Calculated properties

1. LiGaI3 (C2/m), ion: Li, by: vacancy, directions: 1: r²SCAN+rVV10 (on a learned potential's structures, which DFT didn't relax again where its forces were small, with any size correction from that potential's own relaxations) lithium vacancy migration energy 0.46 eV
2. LiBF4 (I41/amd), ion: Li, by: vacancy, directions: 1: r²SCAN (on a learned potential's structures, which DFT didn't relax again where its forces were small, with any size correction from that potential's own relaxations) lithium vacancy migration energy 0.12 eV
3. Li2MgTi3O8 (R-3m), ion: Li, by: vacancy, directions: 1: r²SCAN+U (on a learned potential's structures, which DFT didn't relax again where its forces were small, with any size correction from that potential's own relaxations) lithium vacancy migration energy 0.53 eV
4. trigonal NbLi3O4 (P-3m1), ion: Li, by: vacancy, directions: 1: r²SCAN (on a learned potential's structures, which DFT didn't relax again where its forces were small, with any size correction from that potential's own relaxations) lithium vacancy migration energy 0.46 eV